Simulation summary

Q: What does r²SCAN give for rhombohedral Sr$_{3}$MgIrO$_{6}$ (No. 167)?
A: The vibrational entropy at 50 K is 15 J/(mol K), the vibrational entropy at 100 K is 64 J/(mol K), the vibrational entropy at 200 K is 166 J/(mol K), the vibrational entropy at 298 K is 250 J/(mol K), the vibrational entropy at 600 K is 421 J/(mol K) and the vibrational entropy at 1000 K is 558 J/(mol K).

Task: estimate the r²SCAN+U result for rhombohedral CoSiF$_{6}$ (No. 148).
Answer: vibrational entropy at 50 K 8.8 J/(mol K), vibrational entropy at 100 K 36.0 J/(mol K), vibrational entropy at 200 K 96.8 J/(mol K), vibrational entropy at 298 K 150.4 J/(mol K), vibrational entropy at 600 K 268.8 J/(mol K) and vibrational entropy at 1000 K 365.6 J/(mol K)

Q: What does r²SCAN+rVV10 give for orthorhombic BaSrMnS$_{3}$ (No. 62)?
A: The vibrational entropy at 50 K is 22.8 J/(mol K), the vibrational entropy at 100 K is 70.2 J/(mol K), the vibrational entropy at 200 K is 150.0 J/(mol K), the vibrational entropy at 298 K is 204.0 J/(mol K), the vibrational entropy at 600 K is 305.4 J/(mol K) and the vibrational entropy at 1000 K is 381.0 J/(mol K).

Q: What does r²SCAN+rVV10 give for beta-KBiSe$_{2}$?
A: The vibrational entropy at 50 K is 30.0 J/(mol K), the vibrational entropy at 100 K is 76.4 J/(mol K), the vibrational entropy at 200 K is 138.4 J/(mol K), the vibrational entropy at 298 K is 176.8 J/(mol K), the vibrational entropy at 600 K is 245.6 J/(mol K) and the vibrational entropy at 1000 K is 296.4 J/(mol K).

Q: What does r²SCAN+U give for triclinic La$_{4}$FeGa$_{3}$O$_{12}$ (No. 2)?
A: The vibrational entropy at 50 K is 28 J/(mol K), the vibrational entropy at 100 K is 108 J/(mol K), the vibrational entropy at 200 K is 286 J/(mol K), the vibrational entropy at 298 K is 434 J/(mol K), the vibrational entropy at 600 K is 744 J/(mol K) and the vibrational entropy at 1000 K is 988 J/(mol K).

Task: estimate the r²SCAN result for tetragonal Ba$_{3}$Cu$_{2}$O$_{4}$F$_{2}$ (No. 139).
Answer: vibrational entropy at 50 K 26 J/(mol K), vibrational entropy at 100 K 95 J/(mol K), vibrational entropy at 200 K 221 J/(mol K), vibrational entropy at 298 K 314 J/(mol K), vibrational entropy at 600 K 494 J/(mol K) and vibrational entropy at 1000 K 631 J/(mol K)

Task: estimate the r²SCAN+rVV10 result for tetragonal KInTe$_{2}$ (No. 140).
Answer: vibrational entropy at 50 K 36.4 J/(mol K), vibrational entropy at 100 K 84.8 J/(mol K), vibrational entropy at 200 K 146.8 J/(mol K), vibrational entropy at 298 K 185.6 J/(mol K), vibrational entropy at 600 K 254.4 J/(mol K) and vibrational entropy at 1000 K 305.2 J/(mol K)

Q: What does r²SCAN+U give for trigonal Sr$_{3}$MnTi$_{2}$O$_{9}$ (No. 164)?
A: The vibrational entropy at 50 K is 16 J/(mol K), the vibrational entropy at 100 K is 72 J/(mol K), the vibrational entropy at 200 K is 200 J/(mol K), the vibrational entropy at 298 K is 308 J/(mol K), the vibrational entropy at 600 K is 536 J/(mol K) and the vibrational entropy at 1000 K is 718 J/(mol K).

Q: What does r²SCAN give for CrSi2-type TaGe$_{2}$?
A: The vibrational entropy at 50 K is 7.2 J/(mol K), the vibrational entropy at 100 K is 30.3 J/(mol K), the vibrational entropy at 200 K is 70.8 J/(mol K), the vibrational entropy at 298 K is 98.1 J/(mol K), the vibrational entropy at 600 K is 148.8 J/(mol K) and the vibrational entropy at 1000 K is 186.6 J/(mol K).

Q: What does r²SCAN give for rhombohedral ordered ZnSe$_{0.75}$S$_{0.25}$ (No. 160)?
A: The vibrational entropy at 50 K is 8.4 J/(mol K), the vibrational entropy at 100 K is 24.2 J/(mol K), the vibrational entropy at 200 K is 50.6 J/(mol K), the vibrational entropy at 298 K is 68.8 J/(mol K), the vibrational entropy at 600 K is 102.4 J/(mol K) and the vibrational entropy at 1000 K is 127.6 J/(mol K).

Q: What does r²SCAN give for rhombohedral Ba$_{4}$PdO$_{6}$ (No. 167)?
A: The vibrational entropy at 50 K is 34 J/(mol K), the vibrational entropy at 100 K is 99 J/(mol K), the vibrational entropy at 200 K is 217 J/(mol K), the vibrational entropy at 298 K is 306 J/(mol K), the vibrational entropy at 600 K is 483 J/(mol K) and the vibrational entropy at 1000 K is 620 J/(mol K).

Q: What does r²SCAN+U give for monoclinic BaMo$_{2}$(P$_{2}$O$_{7}$)$_{2}$ (No. 15)?
A: The vibrational entropy at 50 K is 32 J/(mol K), the vibrational entropy at 100 K is 101 J/(mol K), the vibrational entropy at 200 K is 242 J/(mol K), the vibrational entropy at 298 K is 363 J/(mol K), the vibrational entropy at 600 K is 643 J/(mol K) and the vibrational entropy at 1000 K is 884 J/(mol K).

Q: What does r²SCAN give for tetragonal AgRuO$_{4}$ (No. 88)?
A: The vibrational entropy at 50 K is 22.2 J/(mol K), the vibrational entropy at 100 K is 58.8 J/(mol K), the vibrational entropy at 200 K is 118.8 J/(mol K), the vibrational entropy at 298 K is 162.6 J/(mol K), the vibrational entropy at 600 K is 253.8 J/(mol K) and the vibrational entropy at 1000 K is 326.4 J/(mol K).

Q: What does r²SCAN give for orthorhombic Ba$_{6}$Mg$_{7}$H$_{26}$ (No. 71)?
A: The vibrational entropy at 50 K is 66 J/(mol K), the vibrational entropy at 100 K is 179 J/(mol K), the vibrational entropy at 200 K is 378 J/(mol K), the vibrational entropy at 298 K is 550 J/(mol K), the vibrational entropy at 600 K is 994 J/(mol K) and the vibrational entropy at 1000 K is 1420 J/(mol K).

Task: estimate the r²SCAN result for melilite-type Pr$_{2}$Be$_{2}$GeO$_{7}$.
Answer: vibrational entropy at 50 K 10 J/(mol K), vibrational entropy at 100 K 44 J/(mol K), vibrational entropy at 200 K 125 J/(mol K), vibrational entropy at 298 K 198 J/(mol K), vibrational entropy at 600 K 367 J/(mol K) and vibrational entropy at 1000 K 510 J/(mol K)

Q: What does r²SCAN give for Heusler Co$_{2}$TiAl (No. 225)?
A: The vibrational entropy at 50 K is 2.4 J/(mol K), the vibrational entropy at 100 K is 17.2 J/(mol K), the vibrational entropy at 200 K is 58.0 J/(mol K), the vibrational entropy at 298 K is 90.8 J/(mol K), the vibrational entropy at 600 K is 156.0 J/(mol K) and the vibrational entropy at 1000 K is 205.6 J/(mol K).

Task: estimate the r²SCAN result for tetragonal ZnGaAlS$_{4}$ (No. 82).
Answer: vibrational entropy at 50 K 15.4 J/(mol K), vibrational entropy at 100 K 53.2 J/(mol K), vibrational entropy at 200 K 126.7 J/(mol K), vibrational entropy at 298 K 183.4 J/(mol K), vibrational entropy at 600 K 296.8 J/(mol K) and vibrational entropy at 1000 K 383.6 J/(mol K)

Q: What does r²SCAN+rVV10 give for monoclinic C$_{8}$H$_{16}$Au$_{2}$N$_{8}$Zn (No. 12)?
A: The vibrational entropy at 50 K is 88 J/(mol K), the vibrational entropy at 100 K is 192 J/(mol K), the vibrational entropy at 200 K is 368 J/(mol K), the vibrational entropy at 298 K is 508 J/(mol K), the vibrational entropy at 600 K is 836 J/(mol K) and the vibrational entropy at 1000 K is 1152 J/(mol K).

Q: What does r²SCAN give for SrCeO3 (Pnma)?
A: The vibrational entropy at 50 K is 11.5 J/(mol K), the vibrational entropy at 100 K is 39.0 J/(mol K), the vibrational entropy at 200 K is 92.5 J/(mol K), the vibrational entropy at 298 K is 133.5 J/(mol K), the vibrational entropy at 600 K is 214.0 J/(mol K) and the vibrational entropy at 1000 K is 276.0 J/(mol K).

Task: estimate the r²SCAN result for W3Mo (Immm).
Answer: vibrational entropy at 50 K 7.2 J/(mol K), vibrational entropy at 100 K 35.6 J/(mol K), vibrational entropy at 200 K 88.4 J/(mol K), vibrational entropy at 298 K 124.8 J/(mol K), vibrational entropy at 600 K 192.0 J/(mol K) and vibrational entropy at 1000 K 242.4 J/(mol K)

Task: estimate the r²SCAN+U result for LuVO3 (Pnma).
Answer: vibrational entropy at 50 K 6.5 J/(mol K), vibrational entropy at 100 K 23.5 J/(mol K), vibrational entropy at 200 K 61.0 J/(mol K), vibrational entropy at 298 K 95.5 J/(mol K), vibrational entropy at 600 K 170.5 J/(mol K) and vibrational entropy at 1000 K 231.5 J/(mol K)
Experiment gives it a standard entropy of 94.8 J/(mol K) (298 K).

Task: estimate the r²SCAN result for monoclinic ZrSnO$_{4}$ (No. 15).
Answer: vibrational entropy at 50 K 4.8 J/(mol K), vibrational entropy at 100 K 22.8 J/(mol K), vibrational entropy at 200 K 67.2 J/(mol K), vibrational entropy at 298 K 106.8 J/(mol K), vibrational entropy at 600 K 195.6 J/(mol K) and vibrational entropy at 1000 K 268.2 J/(mol K)

Task: estimate the r²SCAN result for cubic W (No. 229).
Answer: vibrational entropy at 50 K 2.0 J/(mol K), vibrational entropy at 100 K 9.6 J/(mol K), vibrational entropy at 200 K 23.2 J/(mol K), vibrational entropy at 298 K 32.3 J/(mol K), vibrational entropy at 600 K 49.3 J/(mol K) and vibrational entropy at 1000 K 61.9 J/(mol K)
Measurements on it find a standard entropy of 7.806 cal/(mol K) (298.15 K, low-temperature calorimetry).

Task: estimate the r²SCAN result for Cs2HfF6 (P-3m1).
Answer: vibrational entropy at 50 K 59.4 J/(mol K), vibrational entropy at 100 K 136.8 J/(mol K), vibrational entropy at 200 K 246.6 J/(mol K), vibrational entropy at 298 K 323.1 J/(mol K), vibrational entropy at 600 K 469.8 J/(mol K) and vibrational entropy at 1000 K 582.3 J/(mol K)